| compound | symmetry | theory | result |
|---|---|---|---|
| orthorhombic C2PbSi5 | Amm2 | PET-OMAD-S (machine-learned potential) | conventional cell volume 264.1 Å³; number of formula units Z 2; volume per atom 16.51 Å³ |
| TlZrF5 | P21/c | r2SCAN meta-GGA | unit cell volume 419.7 Å³; number of formula units Z 4 |
| trigonal Cl6MoNa3 | P-31c | r²SCAN+U | cell volume V (20 atoms) 501.6 Å³ |
| monoclinic MoO7TeZn2 | P2_1 | BLYP | unit-cell volume (22 atoms) 348.0 Å³ |
| tetragonal AsCe2Te3 | P-4m2 | r²SCAN+rVV10 | unit cell volume 172.9 Å³; number of formula units Z 1 |
| tetragonal AgO4Tc | I4_1/a | DFT (PBE) | volume of the conventional unit cell 349.7 Å³; number of atoms in the cell 24; volume per atom 14.57 Å³ |
| rhombohedral Al7N4Sb3 | R3m | SevenNet-0 (machine-learned potential) | conventional cell volume (hexagonal axes) 707.1 Å³; number of formula units Z 3 |
| tetragonal Mn3NbPd12 | P4/mmm | r2SCAN meta-GGA | cell volume (Z = 1) 241.0 Å³ |